Ga2CuAgO4 (P-6m2, No. 187); DFT-r2SCAN; splitting of the top two valence bands: 0.84 eV